1. TlSr2YBr8 (space group P2/m): r2SCAN+rVV10 VB1–VB2 splitting 0.80 eV
2. C$_{7}$H$_{2}$BrCl$_{2}$N (space group P2$_{1}$/c): r2SCAN+rVV10 VB1–VB2 splitting 0.00 eV
3. Ba$_{4}$PbS$_{5}$ (space group I4): r2SCAN+rVV10 VB1–VB2 splitting 0.37 eV
4. TiSnS$_{3}$ (space group Pnma): r2SCAN+rVV10 VB1–VB2 splitting 0.21 eV
5. SrSnB$_{12}$ (space group Fm$\bar{3}$m): DFT (r2SCAN) VB1–VB2 splitting 1.16 eV
6. Fr$_{2}$SeO$_{3}$ (space group P$\bar{3}$m1): r2SCAN+rVV10 VB1–VB2 splitting 0.05 eV
7. Cs$_{2}$AgCl$_{3}$ (space group Pnma): r2SCAN+rVV10 VB1–VB2 splitting 0.00 eV
8. La$_{2}$ZnSnO$_{6}$ (space group R$\bar{3}$): DFT (r2SCAN) VB1–VB2 splitting 0.00 eV